Computed values

Task: estimate the r2SCAN result for the (01-12) surface of CsAc2Te3 in P-3m1.
Answer: specific surface energy 0.32 J/m2

Q: What does r2SCAN give for the (10-11) facet of Pt2Sr2H in P-6m2?
A: The specific surface energy is 0.78 J/m2.

Task: estimate the WC result for the (11-20) facet of alpha-Tl (10.3 Å thick) (remark: doubtful: it includes the strain energy of another functional's geometry).
Answer: specific surface energy 0.43 J/m2
Experiment gives Tl (phase not stated) a mean surface energy of 0.562 J/m² (545 K, in vacuum or argon).

Q: What does PBE give for the (11-20) surface of CdHgSe2 in P3m1 (8.8 Å film)?
A: The specific surface energy is 0.16 J/m2.

Q: What does r2SCAN+rVV10 give for the (100) facet of SiO2 in C2/m?
A: The specific surface energy is 1.59 J/m2.
When SiO2 (amorphous) is measured, the mean surface energy is 0.259 J/m² (296 K, surface in air, HF solution calorimetry).

Q: What does LDA give for the (110) facet of Li2ClF in P4/mmm (11.8 Å thick)?
A: The specific surface energy is -0.03 J/m2.

Q: What does r2SCAN+rVV10 give for the (211) facet of YbCs2Cl4 in I4/mmm?
A: The specific surface energy is 0.36 J/m2.

Task: estimate the r2SCAN result for the (001) facet of IrRhPaBa in Pmmn.
Answer: specific surface energy 0.18 J/m2

Q: What does PBE give for the (001) facet of Ga4Ir4LaK in P4/mmm?
A: The specific surface energy is 0.45 J/m2.

Task: estimate the r2SCAN+rVV10 result for the (110) surface of Cs2SnBrF5 in I4mm.
Answer: specific surface energy 0.21 J/m2

Task: estimate the PBE result for the (100) facet of orthorhombic NiGe (5.4 Å thick).
Answer: specific surface energy 1.54 J/m2

Q: What does r2SCAN+rVV10 give for the (0001) surface of CsPd3Pb5 in P6/mmm?
A: The specific surface energy is 0.33 J/m2.

Task: estimate the PBEsol result for the (210) facet of Sn4P3S in Pm-3m.
Answer: specific surface energy 0.55 J/m2

Q: What does r2SCAN+D4 give for the (11-20) facet of r-BN?
A: The specific surface energy is 4.04 J/m2.

Task: estimate the PBEsol result for the (11-20) facet of PtSeTe in P3m1 (5.9 Å thick).
Answer: specific surface energy 0.86 J/m2

Task: estimate the PBE result for the (110) surface of zinc-blende GaP in F-43m (3.8 Å film).
Answer: specific surface energy 0.57 J/m2
Experiment gives the (110) surface of GaP (F-43m) a surface energy of 1.9 J/m² (zinc-blende, (110) face).

Task: estimate the PBE result for the (110) facet of Pd2BC2 in I4/mmm (8.2 Å thick).
Answer: specific surface energy 0.85 J/m2

Task: estimate the r2SCAN+rVV10 result for the (112) facet of CoThSi3 in I4mm (NM calculation).
Answer: specific surface energy 1.66 J/m2

Q: What does r2SCAN give for the (101) surface of anatase TiO2 in I41/amd?
A: The specific surface energy is 0.67 J/m2.
Measurements on TiO2 (anatase, I41/amd) find a mean surface energy of 0.74 J/m² (anhydrous surface).

Task: estimate the r2SCAN+rVV10 result for the (110) facet of GaAu2Sc in Fm-3m.
Answer: specific surface energy 1.33 J/m2

Q: What does PBEsol give for the (0001) surface of Ga13C2 in R-3m (11.9 Å film)?
A: The specific surface energy is 1.16 J/m2.

Q: What does PBEsol give for the (11-20) facet of Ga3As2Sb in P3m1 (8.2 Å thick)?
A: The specific surface energy is 0.58 J/m2.

Task: estimate the r2SCAN result for the (210) facet of GaY3C in Pm-3m.
Answer: specific surface energy 1.44 J/m2

Task: estimate the r2SCAN+rVV10 result for the (001) facet of Rh4AcRbAs4 in P4/mmm.
Answer: specific surface energy 0.50 J/m2

Task: estimate the r2SCAN result for the (101) facet of IrLuSi in Pnma.
Answer: specific surface energy 1.61 J/m2

Q: What does PET-MAD-S 1.6 (machine-learned potential) give for the (100) facet of VTiGe2 in Imm2 (6.4 Å thick)?
A: The specific surface energy is 1.76 J/m2.

Task: estimate the r2SCAN result for the (010) facet of AuScLa in Pnma.
Answer: specific surface energy 1.13 J/m2

Task: estimate the r2SCAN+rVV10 result for the (103) surface of BaPd2Ge2 in I4/mmm.
Answer: specific surface energy 0.80 J/m2

Q: What does PET-OMAD-S (machine-learned potential) give for the (001) facet of pseudobrookite Ti2MgO5 (15.2 Å thick)?
A: The specific surface energy is 1.28 J/m2.

Q: What does PBE give for the (0001) facet of Ti3CsS6 in P-31m?
A: The specific surface energy is 0.20 J/m2.

Task: estimate the r2SCAN result for the (110) facet of TiHfN2 in P4/mmm (8.7 Å thick) (remark: doubtful: it includes the strain energy of another functional's geometry).
Answer: specific surface energy 1.54 J/m2

Task: estimate the PBE result for the (110) facet of InAuMnZr in P4mm (7.4 Å thick).
Answer: specific surface energy 0.97 J/m2